1. Be2Te7Cl6 (space group Pnnm): r²SCAN+rVV10 calculated band-gap energy 1.35 eV
2. ScCr2B4 (space group Immm): r²SCAN highest spin moment in any atom-centred sphere 2.11 μ_B
3. MnFe5Pt6 (space group Cmmm): r²SCAN shortest Fe–Pt distance 2.64 Å, shortest Mn–Pt distance 2.68 Å
4. SrAgBiTe3 (space group P2_1/m): r²SCAN+rVV10 V_zz at the Bi nucleus -12.5 ×10²¹ V/m², quadrupole asymmetry parameter for bismuth 0.24, Bi quadrupolar coupling constant C_Q (absolute value) 128 MHz, highest Bi NQR frequency 21.1 MHz
5. C9H8BrIOSe (space group P2_1): r²SCAN+rVV10 V_zz at the O nucleus 15.3 ×10²¹ V/m², quadrupole asymmetry parameter for oxygen 0.91, O quadrupolar coupling constant C_Q (absolute value) 9.49 MHz, highest O NQR frequency 2.55 MHz, V_zz at the Se nucleus -52.6 ×10²¹ V/m², quadrupole asymmetry parameter for selenium 0.61
6. LuZrBi (space group P4/nmm): WC E_f -0.52 eV atom⁻¹
7. CaLa2Y6 (space group P-1): r²SCAN highest spin moment in any atom-centred sphere 0.40 μ_B
8. BaSbO2Cl (space group Cmcm), V(O) defect, in the growth regime where the defect forms most readily: r²SCAN with HSE06 band edges (remark: further charges may be stable) defect formation energy of the +2 charge state for E_F at the valence band edge -1.39 eV, defect formation energy of the +1 charge state for E_F at the valence band edge 0.18 eV, defect formation energy of the 0 charge state for E_F at the valence band edge 1.67 eV, defect formation energy of the -1 charge state for E_F at the valence band edge 5.08 eV, defect formation energy of the -2 charge state for E_F at the valence band edge 8.95 eV
9. Ga2S3 (space group P6_3cm): r²SCAN+rVV10 (remark: or more) effective hole mass m_h* along the direction of largest mass 50 m0
10. Pb2SnSTe2 (space group I4/mmm): r²SCAN cell volume per atom 31.8 A^3/atom
11. Ca3Rh2Ge7 (space group Cmmm): r²SCAN absorptive part of the interband relative permittivity at 0.5 eV 85, absorptive part of the interband relative permittivity at 0.75 eV 48, absorptive part of the interband relative permittivity at 1 eV 33, absorptive part of the interband relative permittivity at 1.25 eV 27, absorptive part of the interband relative permittivity at 1.5 eV 22, absorptive part of the interband relative permittivity at 2 eV 14
12. Ni12SiSb3 (space group P4/mmm): r²SCAN absorptive part of the interband relative permittivity at 0.5 eV 32, absorptive part of the interband relative permittivity at 0.75 eV 24, absorptive part of the interband relative permittivity at 1 eV 45, absorptive part of the interband relative permittivity at 1.25 eV 49, absorptive part of the interband relative permittivity at 1.5 eV 45, absorptive part of the interband relative permittivity at 2 eV 21
13. ScRhPdSb (space group F-43m): r²SCAN calculated band-gap energy 0.00 eV
14. Sc2MgHfN (space group P4/mmm): r²SCAN perceptual lightness L* 75, a* (CIELAB colour) -3, CIELAB b* 0.00, chroma in the CIE L*a*b* colour space 3
15. akimotoite (MgSiO3), Re(Mg) defect, 1 of 14 replaced: r²SCANh (remark: doubtful: differences from other cells or methods may come from unequal k-meshes, smearings or other settings) maximum local spin moment 0.605 μ_B
16. La2NiSnO6 (space group P2_1/c): r²SCAN+U bulk modulus K 158 GPa
17. Yb2CoRuO6 (space group P-1): r²SCAN+U number of electrons in occupied 5d states per Yb atom 1.0, mean energy of the filled ytterbium 5d states measured from the Fermi level -4.91 eV, number of electrons in occupied 4f states per Yb atom 13.3, mean energy of the filled ytterbium 4f states measured from the Fermi level -1.39 eV, number of electrons in occupied 3d states per Co atom 7.2, mean energy of the filled cobalt 3d states measured from the Fermi level -3.70 eV
18. Sn5Ge7 (space group P3), In(Ge) defect (next to 4 Sn), 1 of 21 replaced: r²SCAN+rVV10 ΔE_sub 0.55 eV
19. Al2WO6 (space group P-31m), -2.4% biaxial strain in the (0001) plane: r²SCAN (remark: without LO-TO splitting) top zone-centre optical mode 910 cm^-1
20. Sc5AuS8 (space group F-43m), using the Sc5AgS8 cell parameters: HSE calculated band-gap energy 1.84 eV
21. Hf3AsP2 (space group P63/mmc): r²SCAN Hf 5d partial density of states at the Fermi level per eV per Hf atom 0.61, As 4s partial density of states at the Fermi level per eV per As atom 0.008, As 4p partial density of states at the Fermi level per eV per As atom 0.11, P 3p partial density of states at the Fermi level per eV per P atom 0.13
22. LiBrF4 (space group C2/c): r²SCAN E_above_hull 0.0 meV per atom, atomisation energy per atom 2.76 eV atom⁻¹, crystal density 3.22 g/cc
23. FeBi2PbO6 (space group R3): BEEF-vdW maximum local spin moment 1.664 μ_B
24. Sc(HCO2)3 (space group R-3c): r²SCAN+rVV10 vibrational free energy at 50 K 154 meV per atom, vibrational free energy at 100 K 152 meV per atom, vibrational free energy at 200 K 143 meV per atom, vibrational free energy at 298 K 128 meV per atom, vibrational free energy at 600 K 58 meV per atom, vibrational free energy at 1000 K -78 meV per atom